r2SCAN+U+rVV10 predicts that TlVO₃ (space group Pbcm) has a unit cell volume (20 atoms) of 322.4 Å³.
r2SCANh predicts that BaMnO2 (space group P3121) has a volume of the unit cell of 206.0 Å³ and a number of formula units Z of 3.
HSE predicts that LiOH (space group I4₁/acd) has a unit cell volume of 369.1 Å³ and a number of atoms in the cell of 48.
HISS predicts that In5N4As (space group Imm2) has a unit cell volume of 341.3 Å³ and a number of atoms in the cell of 20.
SevenNet-0+D3(BJ) (machine-learned potential) predicts that Mg₂H₂O₃ (space group P-3m1) has a conventional cell volume (Z = 1) of 60.03 Å³ and a volume per atom of 8.576 Å³.
PET-OMAD-S (machine-learned potential) predicts that WNbGeSi₃ (space group P4/mmm) has a cell volume of 170.9 Å³ and a number of formula units Z of 2.
PET-OMat-S (machine-learned potential) predicts that L10 NiMn (space group P4/mmm) has a unit cell volume (Z = 1) of 24.71 Å³.
r2SCAN+rVV10 predicts that BiSiTe₃ (space group P-31m) has a unit cell volume (10 atoms) of 336.7 Å³.
GGA-PBEsol gives Ag₂CdSiSTe₃ (space group Cm) a unit cell volume (Z = 2) of 446.9 Å³ and a volume per atom of 27.93 Å³.
r2SCAN+rVV10 gives NaSrPt2 (space group P-6m2) a unit cell volume of 101.7 Å³ and a number of atoms in the cell of 4.
HSE predicts that LiGaTe₂ (space group Pna2₁) has a cell volume (16 atoms) of 482.9 Å³.
r2SCAN+rVV10 gives Bi2RuO7 (space group P4mm) a volume of the conventional unit cell (Z = 1) of 173.6 Å³.